First-principles data

When K2PbI4 (space group C2/m, no. 12) is calculated with HSE06 hybrid DFT, the mass density is 4.153 g cm⁻³, the average distance from each atom to its closest neighbor is 3.347 Å, the lattice parameter along the a axis is 15.91 Å, the cell length b is 4.669 Å, the c is 9.993 Å and the β (conventional cell) is 121.4 °.
Measurements on InSe (phase not stated) find a band gap of 1.3 eV (298 K, direct, bulk). We ran HSE06+D3 on InSe (space group P-6m2, no. 187) and found that its calculated band gap Eg is 1.61 eV.
When cadmium-site samarium in Cd4ZnTe5 (space group R3m, no. 160) (position 3a, x/a = 0, y/b = 0, z/c = 0) is calculated with r2SCAN+rVV10 with HSE06 band edges (remark: 4f levels left out), the ε(0/+) − Ev is 1.56 eV and the Ec − ε(0/+) is 0.01 eV.
We ran HSE06 hybrid DFT on LiCoP3O9 (space group P212121) and found that its calculated band gap Eg is 4.90 eV.